First-principles data

When monoclinic (H3O)2HfF6 (C2/c) is calculated with r²SCAN+rVV10, the electron mass (along c) is 18 m_e.

We ran r²SCAN+rVV10 on hexagonal SbTeCl (P6_3mc) and found that its electron mass (in the ab plane) is 0.15 m_e and its electron mass (along c) is 0.68 m_e.

We ran r²SCAN on triclinic Bi6Ti3MoO18 (P1) and found that its electron mass (at 2° from b) is 1.0 m_e and its electron mass (at 3° from a) is 9.8 m_e.

When monoclinic Rb2ZnSeS (P2_1/m) is calculated with r²SCAN+rVV10, the electron mass (along b) is 0.21 m_e, the electron mass (normal to the bc plane) is 0.33 m_e and the electron mass (along c) is 0.46 m_e.

We ran r²SCAN+rVV10 on tetragonal PaP2S6 (P4_2/m) and found that its electron mass (in the ab plane) is 3.1 m_e.

We ran r²SCAN on NaTlF4 (P4/mmm) and found that its electron mass (in the ab plane) is 0.45 m_e and its electron mass (along c) is 0.66 m_e.

When RbTlGeSeS2 (C2/m) is calculated with r²SCAN+rVV10, the electron mass (along b) is 0.78 m_e, the electron mass (at 5° from [10−1]) is 1.1 m_e and the electron mass (at 16° from [101]) is 2.8 m_e.

We ran r²SCAN+rVV10 on trigonal Zn5Te4Se (P3m1) and found that its electron mass (in the ab plane) is 0.17 m_e and its electron mass (along c) is 0.56 m_e.